Simulation summary

DFT (PBEsol) run on TaNb3Pt4 (Fmm2) finished: K_0 = 258 GPa
DFT (r2SCAN) run on elpasolite Rb₂NaYF₆ (Fm3̄m, No. 225) finished: K_0 = 41 GPa
AM05 run on CdSb (Pbca, No. 61) finished: K_0 = 45 GPa
PET-OMAD-S (machine-learned potential) run on Mg₂Cd₂S₃Se (Cm, No. 8) finished: K_0 = 55 GPa
r²SCAN+U run on Zn₃Fe₂Al₄O₁₂ (C2/m, No. 12) finished: K_0 = 201 GPa
DFT (r2SCAN) run on Tb₂RhAl₃ (P6₃/mmc, No. 194) finished: K_0 = 102 GPa
DFT (r2SCAN) run on Ce2Ir5B2 (R-3m) finished: K_0 = 224 GPa
DFT (PBEsol) run on AuAlS₂ (C2, No. 5) finished: K_0 = 33 GPa
DFT (r2SCAN) run on MnCuAl (P4/nmm) finished: K_0 = 181 GPa
DFT (r2SCAN) run on Ca₈W₇TeO₃₂ (P4̄, No. 81) finished: K_0 = 85 GPa
DFT (r2SCAN) run on HfPdAgIn (F4̄3m, No. 216) finished: K_0 = 141 GPa
r²SCAN+rVV10 run on InSnTe (R3̄m, No. 166) finished: K_0 = 27 GPa
PET-MAD-S 1.6 (machine-learned potential) run on Pb₆SnSe₇ (R3̄m, No. 166) finished: K_0 = 47 GPa
r²SCAN+U run on Ba₂YCr₂F₁₁ (P3₂, No. 145) finished: K_0 = 62 GPa
DFT (r2SCAN) run on HfZrIr₂Co₂Cd₂ (P4̄m2, No. 115), lattice parameters set to HfZrIr₂Co₂In₂ values finished: K_0 = 161 GPa
DFT (r2SCAN) run on Ta₄ReSi₃ (I4/mcm, No. 140) finished: K_0 = 246 GPa
DFT (r2SCAN) run on Zr₄Ni₂N (Fd3̄m, No. 227) finished: K_0 = 155 GPa
DFT (r2SCAN) run on Ta₄Ga₂CN (P3̄m1, No. 164) finished: K_0 = 223 GPa
rVV10 run on In₄Se₅S₃ (Cm, No. 8) finished: K_0 = 36 GPa
r²SCAN+U run on monoclinic trirutile CrTa₂O₆ finished: K_0 = 170 GPa
DFT (r2SCAN) run on HfTi₂Al₂ (P4/mbm, No. 127) finished: K_0 = 113 GPa
DFT (r2SCAN) run on IrAl2 (Cmcm) finished: K_0 = 182 GPa
r²SCAN+rVV10 run on BaMn₄Se₈ (R3̄m, No. 166) finished: K_0 = 28 GPa
r²SCAN+rVV10 run on SrPrCuSe₃ (Pnma, No. 62) finished: K_0 = 51 GPa
SG4 run on ZrTaSi (I4/mmm, No. 139) finished: K_0 = 166 GPa
DFT (PBEsol) run on YZn5Sb (P4/mmm) finished: K_0 = 67 GPa
hybrid DFT (HSE06) run on Ca₂HgNSb (P4/mmm, No. 123) finished: K_0 = 65 GPa
r²SCAN+rVV10 run on PdF₂ (P2₁/c, No. 14) finished: K_0 = 40 GPa
DFT (r2SCAN) run on MnCr₂Se₄ (P1̄, No. 2) (remark: doubtful) finished: K_0 = 62 GPa
DFT (r2SCAN) run on Ta₂P (Pnnm, No. 58) finished: K_0 = 233 GPa
DFT (r2SCAN) run on RhZn₁₅ (P6̄m2, No. 187) finished: K_0 = 108 GPa
DFT (r2SCAN) run on NiPd2Pt (P4mm) finished: K_0 = 207 GPa